crystal & system & theory & volume [Å³/atom] \\
\hline
beta-AlCo & uniaxial strain ε = +1% along [001] & optB88-vdW & 11.5 \\